{"compound": "SrPbHfGeO6", "space_group": "F-43m", "method": "r2SCAN", "bulk elastic modulus [GPa]": 184}
{"compound": "monazite-type CaSeO4", "space_group": "P21/c", "method": "r2SCAN", "wavenumber ν̃ of the most intense IR line [cm-1]": 868, "intensity of the strongest IR band [km/mol]": 443, "sum of infrared (IR) band intensities [km/mol]": 2749, "maximum polar-mode LO frequency ωLO [cm-1]": 953}
{"compound": "CdTiO3", "space_group": "Pmc21", "method": "r2SCAN", "remark": "signs depend on the cell's orientation", "second-order nonlinear coefficient d33 [pm/V]": 19.4, "second-order nonlinear coefficient d32 [pm/V]": 7.79, "second-order nonlinear coefficient d31 [pm/V]": 6.39}
{"compound": "W2IrRh", "space_group": "I4/mmm", "system": "(100) surface, 9.7 Å film", "method": "LDA", "remark": "doubtful: it includes the strain energy of another functional's geometry", "surface energy per unit area [J m-2]": 3.78}
{"compound": "SrTcMnP2", "space_group": "I-4m2", "method": "r2SCAN", "N_4d(EF) of Sr in states/(eV·Sr atom)": 0.24, "N_4d(EF) of Tc in states/(eV·Tc atom)": 0.66, "N_3d(EF) of Mn in states/(eV·Mn atom)": 0.38, "N_3p(EF) of P in states/(eV·P atom)": 0.15}
{"compound": "Ba3AgAl4", "space_group": "Pmmn", "method": "r2SCAN", "nearest-neighbour spacing d(Al–Al) [Å]": 2.71, "closest Ag–Al contact distance [Å]": 2.72, "closest Ba–Ag contact distance [Å]": 3.25}
{"compound": "MgAl2Te4", "space_group": "I-42m", "method": "r²SCAN+rVV10", "rigidity modulus [GPa]": 17, "Young's modulus [GPa]": 43}
{"compound": "Mn3Pd12Sb", "space_group": "P4/mmm", "method": "r2SCAN", "EFG Vzz (Sb) [×10²¹ V/m²]": 1.17, "ηQ(Sb)": 0.00, "Sb NQCC (absolute value) [MHz]": 15.4, "highest NQR transition frequency for Sb [MHz]": 4.62}
{"compound": "Yb4As2O", "space_group": "I4/mmm", "method": "r²SCAN+SOC", "remark": "The undoped crystal's own electrons and holes change the coefficient by 10 μV/K or more up to 10²¹ per cm³ at 300 K, up to 10²¹ at 600 K and up to 10²¹ at 900 K, and the second set's often at heavier doping and lower temperature too. Those values, of which some even have their sign reversed, hang on the overlap, and on giving electrons and holes the same relaxation time. r2SCAN can close a real gap; The holes are so heavy that they may hop rather than move in bands, which the calculation assumes", "intrinsic Seebeck coefficient at 300 K [uV/K]": -104, "intrinsic Seebeck coefficient at 600 K [uV/K]": -115, "intrinsic Seebeck coefficient at 900 K [uV/K]": -103}
{"compound": "Ca2BiMnO6", "space_group": "Cmc21", "system": "for T = 600 K", "method": "r²SCAN+U", "median heat-carrier speed in the most thermally conductive direction [km s⁻¹]": 2.1, "τ_median of heat carriers along the axis of largest κ [ps]": 2.6}
{"compound": "Sc2ZrZn", "space_group": "P4mm", "method": "r2SCAN", "intrinsic resistivity at 300 K [μΩ cm]": 92.0}
{"compound": "Sc2Pd3Si4", "space_group": "Cmce", "method": "r2SCAN", "CIELAB lightness": 77, "CIELAB red-green coordinate a*": 0.00, "yellowness (b*)": 3, "chroma (C*ab)": 3}
{"compound": "Ho2Sn2O7", "space_group": "Fd-3m", "method": "HSE06", "remark": "4f levels left out", "computed minimum direct band gap [eV]": 4.53}
{"compound": "K3B6O10Cl", "space_group": "R3m", "system": "electron carriers", "method": "r²SCAN+SOC", "Seebeck coefficient at 300 K and a carrier concentration of 1e+18 cm⁻³ [uV/K]": -415, "Seebeck coefficient at 300 K and a carrier concentration of 1e+19 cm⁻³ [uV/K]": -223, "Seebeck coefficient at 300 K and a carrier concentration of 1e+20 cm⁻³ [uV/K]": -74}
{"compound": "Ba3Si4P6", "space_group": "P21/m", "system": "S on P's site, site 4f at 0.29 0.0 0.18", "method": "DD-RSH-CAM", "(+1/0) charge transition level above the VBM [eV]": 1.13, "(+1/0) charge transition level below the CBM [eV]": 0.00}
{"compound": "Rb3Mn2H9", "space_group": "R-3c", "method": "HSE06", "computed minimum direct band gap [eV]": 2.53}
{"compound": "Ca2MgIrO6", "space_group": "C2/m", "method": "r2SCAN", "net magnetization [Bohr magnetons per atom]": 0.00}
{"compound": "Mo0.25W0.75S2/ZrS2 bilayer", "method": "r²SCAN+rVV10 with HSE06 band edges", "remark": "this method failed a lab check: barrier for holes", "valence band offset of ZrS2 with respect to Mo0.25W0.75S2 [eV]": -0.989}
{"compound": "zircon-type HfSiO4", "system": "F–P defect pair (F_{O}–P_{Si})", "method": "PBE0", "remark": "the host may rearrange around F_O(-1); some electrons of P_Si(-3) may be the host's own", "pairing energy (positive means attraction) for F_{O}′ + P_{Si}′′′ -> (F_{O}–P_{Si})′′′′ [eV]": 1.54}
{"compound": "wurtzite BeTe", "system": "substitutional Sb impurity at the Te site", "method": "r²SCAN with HSE06 band edges", "(0/-1) charge transition level above the VBM [eV]": 0.24, "(0/-1) charge transition level below the CBM [eV]": 2.68}
{"compound": "Mn2Al", "space_group": "I4/mmm", "method": "PBEsol", "Debye temperature from elastic wave velocities [K]": 678.1}
{"compound": "RhPtInSb", "space_group": "Pmn21", "method": "r²SCAN+rVV10", "crystal density [g/cm3]": 11.69, "formation energy with respect to competing phases [meV/atom]": 57, "cohesion energy [eV/atom]": 4.86, "density of states at the Fermi level [per eV per atom]": 0.24}
{"compound": "BaSiAs2", "space_group": "I-42d", "system": "temperature: 600, bands: hse06, carriers: holes, doping: 19", "method": "AMSET without the carriers' screening of phonons (r²SCAN's bands fitted to HSE06's, with spin-orbit coupling)", "hole mobility at 600 K (AMSET) [cm²/Vs]": 37, "hole drift mobility along the second-best axis at T = 600 K from AMSET [cm²/Vs]": 26, "Fröhlich scattering fraction for holes in the impurity-free crystal at 600 K [%]": 97, "polar optical phonon scattering rate of holes in the pure crystal at 600 K [per ps]": 114.8, "hole drift mobility μ computed using AMSET at a carrier density of 10¹⁹ cm⁻³ and 600 K [cm²/Vs]": 34, "p-type conductivity at p = 10¹⁹ cm⁻³ and 600 K (AMSET) [S/cm]": 54}
{"compound": "Ru3Ca in contact with a-Al2O3", "method": "r2SCAN", "remark": "a learned potential made the glass", "workfunction of the detached gate metal [eV]": 2.61, "ideal work of separation with unrelaxed surfaces [J m-2]": 1.90}